formula	functional	ionisation potential I_p [eV]	electron affinity (EA) [eV]
NC on the Si face of 3C-SiC(111) at +1% strain	VASP (HSE06)	10.7	8.48
CN-terminated Ge(111) at a strain of +0.7%	our DFT code (r²SCAN)	8.78	8.58
Si(111) surface with 2/3 ML of Sb and 1/3 ML of As	VASP (HSE06)	5.47	4.30
H/SH-functionalized Si(111) (H:SH = 2:1, ε = −2.3%)	HSE06	5.03	4.17